{"compound": "ordered ZnS₀.₂₅Se₀.₇₅", "space_group": "P4̄m2", "method": "PET-OMAD-S (machine-learned potential)", "cell volume [Å³]": 172.3, "number of atoms in the cell": 8}
{"compound": "Cs₂KInCl₆", "space_group": "Fm3̄m", "method": "r²SCAN0", "unit-cell volume (Z = 4) [Å³]": 1309}
{"compound": "Rb4OCl2", "space_group": "I4/mmm", "method": "r2SCAN", "unit cell volume (14 atoms) [Å³]": 481.0}
{"compound": "Ca₂FeSeCl₄", "space_group": "P1̄", "method": "r²SCAN+U+rVV10", "unit-cell volume [Å³]": 426.6, "number of formula units Z": 2, "volume per atom [Å³]": 26.66}
{"compound": "CaIr₅Si₃", "space_group": "Cmcm", "method": "r2SCAN", "cell volume [Å³]": 589.7, "number of atoms in the cell": 36}
{"compound": "Pt6ZnSb", "space_group": "Fm-3m", "method": "r²SCAN+SOC", "volume of the conventional unit cell [Å³]": 500.1, "number of formula units Z": 4}
{"compound": "elpasolite-type K2NaGaF6", "space_group": "Fm-3m", "method": "r²SCAN0", "volume of the unit cell [Å³]": 545.2, "number of formula units Z": 4, "volume per atom [Å³]": 13.63}
{"compound": "alpha-AuSe", "space_group": "C2/m", "method": "optB86b-vdW", "cell volume V [Å³]": 377.6, "number of atoms in the cell": 16}
{"compound": "chalcopyrite copper iron disulfide", "method": "r2SCAN", "unit cell volume (16 atoms) [Å³]": 288.0, "volume per atom [Å³]": 18.00}
{"compound": "LaOI (lanthanum oxide iodide)", "space_group": "P4/nmm", "method": "PET-OMAD-S+D3(BJ) (machine-learned potential)", "volume of the conventional unit cell (Z = 2) [Å³]": 145.5}
{"compound": "NaAuC₂", "space_group": "P4/mmm", "method": "PBEsol+D3", "unit cell volume [Å³]": 69.72, "number of formula units Z": 1}
{"compound": "BaRuP", "space_group": "P4/nmm", "method": "PBEsol", "volume of the unit cell [Å³]": 157.1, "number of atoms in the cell": 6}